DFT results

r2SCAN+U gives AmCuRa2O6 (space group I4/mmm) a formation energy of -2.37 eV per atom.
WC predicts that osmium tetraphosphide (space group C2221) (remark: doubtful: it includes the strain energy of another functional's geometry) has a formation energy of -0.43 eV per atom.
r2SCAN meta-GGA gives pyrite-type platinum pernitride a formation energy of 0.35 eV per atom.
r2SCAN+rVV10 gives Nb4BaNa2O8 (space group P63/mmc) a formation energy of -2.62 eV per atom.
DFT (PBEsol) predicts that ordered CdBr2.5Cl0.5 (space group C2) has a formation energy of -0.79 eV per atom.
r2SCAN+U predicts that Cu2La2O5 (space group Pnma) has a formation energy of -2.40 eV per atom.
PET-OMAD-S (machine-learned potential) gives V5Sc (space group Cmmm) a formation energy of 0.18 eV per atom.
r2SCAN meta-GGA gives Ta2Hf2MgC2 (space group Cm) a formation energy of -0.60 eV per atom.
PBE+D3 gives A15 IrV3 a formation energy of -0.50 eV per atom.
MS-PBEl predicts that CaSrBa2P2O (space group Cmcm) has a formation energy of -1.65 eV per atom.
r2SCAN meta-GGA gives CrTlGeS3 (space group P21/m) a formation energy of -0.67 eV per atom.
r2SCAN+rVV10 predicts that YCuSnTe2Se (space group Cmcm) has a formation energy of -0.86 eV per atom.
MACE-MPA-0 (machine-learned potential) gives PuIn2 (space group Fd-3m) a formation energy of -0.23 eV per atom.
MS2 predicts that TaNb2AlB8 (space group P6/mmm) (remark: doubtful: it includes the strain energy of another functional's geometry) has a formation energy of -0.53 eV per atom.
r2SCAN+SOC predicts that In2Li2YCa (space group P-3m1) (remark: doubtful: it includes the strain energy of another functional's geometry) has a formation energy of -0.43 eV per atom.
r2SCAN meta-GGA predicts that a random alloy of Sc0.492Y0.508N (space group Fm-3m) has a formation energy of -2.00 eV per atom.
SG4 gives PtInSi (space group F-43m) a formation energy of -0.36 eV per atom.
r2SCAN+rVV10 gives iridium tetraiodide (space group C2/m) a formation energy of -0.10 eV per atom.
DFT-LDA predicts that Pt2TiS2Se4 (space group P3m1) (remark: doubtful: it includes the strain energy of another functional's geometry) has a formation energy of -0.69 eV per atom.
r2SCAN meta-GGA gives Cs2Se2S (space group Pmc21) a formation energy of -0.96 eV per atom.
HSE06 hybrid DFT predicts that AlZnSbTe (space group R3m) has a formation energy of -0.44 eV per atom.
r2SCAN meta-GGA gives TiCuTe2 (space group P21/m) a formation energy of -0.59 eV per atom.
PET-OMAD-S (machine-learned potential) predicts that ZrAuSn (space group Pnma) has a formation energy of -0.53 eV per atom.
r2SCAN+U gives Ba3CoTc2O9 (space group C2/m) a formation energy of -2.39 eV per atom.
HSE06 hybrid DFT gives CaSr2Ba3Si2Cl4 (space group C2) a formation energy of -1.51 eV per atom.
SevenNet-0 (machine-learned potential) predicts that cuprous oxide (space group Cmcm) (remark: doubtful: it relaxed to a cell whose proportions differ from the given one's by over 8%) has a formation energy of -0.41 eV per atom. In experiments on Cu2O (cubic, Pn-3m), the formation enthalpy is -166.7 kJ/mol (298 K).
HSE06 hybrid DFT gives YVO3 (space group Pnma) a formation energy of -3.28 eV per atom.
r2SCAN meta-GGA gives Sn6PdSr2 (space group P-3m1) a formation energy of -0.48 eV per atom.
r2SCAN meta-GGA predicts that CoFeB2 (space group Pmc21) has a formation energy of -0.23 eV per atom.
SCAN+rVV10 predicts that ordered Mg0.5Zn0.5S (space group P3m1) has a formation energy of -1.32 eV per atom.
DFT-LDA predicts that PtZr2HfTe8 (space group P2/m) (remark: doubtful: it includes the strain energy of another functional's geometry) has a formation energy of -0.67 eV per atom.
r2SCAN meta-GGA gives Zr5Si2As (space group I4/mcm) a formation energy of -0.96 eV per atom.